{"compound": "CaCu2Zn3", "space_group": "#191", "method": "GAM", "unit-cell volume [Å³]": 106.5, "number of atoms in the cell": 6}
{"compound": "Cd6S2Se3Te", "space_group": "#156", "method": "DFT (LDA)", "unit-cell volume (12 atoms) [Å³]": 322.6, "volume per atom [Å³]": 26.89}
{"compound": "ordered Al0.25Ga0.75N", "space_group": "#215", "method": "DFT (r2SCAN)", "unit-cell volume (8 atoms) [Å³]": 89.41}
{"compound": "TaBiSb2O10", "space_group": "#6", "method": "MACE-MPA-0 (machine-learned potential)", "unit-cell volume (Z = 1) [Å³]": 211.3, "volume per atom [Å³]": 15.09}
{"compound": "selenium monosulfide", "space_group": "#5", "method": "rev-vdW-DF2", "unit-cell volume (Z = 4) [Å³]": 212.1, "volume per atom [Å³]": 26.52}
{"compound": "Na3CaHg2", "space_group": "#191", "method": "DFT (PBEsol)", "unit-cell volume [Å³]": 161.3, "number of formula units Z": 1}
{"compound": "La2AgPO2", "space_group": "#156", "method": "DFT (r2SCAN)", "unit-cell volume [Å³]": 119.3, "number of formula units Z": 1}
{"compound": "Sn2Cd3SeTe4", "space_group": "#166", "method": "rVV10", "unit-cell volume (hexagonal axes, 30 atoms) [Å³]": 895.8}
{"compound": "CsS", "space_group": "Immm", "method": "DFT (PBEsol)", "unit-cell volume (8 atoms) [Å³]": 326.2}
{"compound": "wurtzite magnesium telluride", "space_group": "#186", "method": "r2SCANh", "unit-cell volume [Å³]": 134.6, "number of formula units Z": 2}
{"compound": "PbSi2C2Sn", "space_group": "#44", "method": "DFT (PBE)", "unit-cell volume (12 atoms) [Å³]": 225.7}
{"compound": "NbPt2SSe5", "space_group": "#156", "method": "r2SCAN+D3(BJ)", "unit-cell volume [Å³]": 192.8, "number of formula units Z": 1}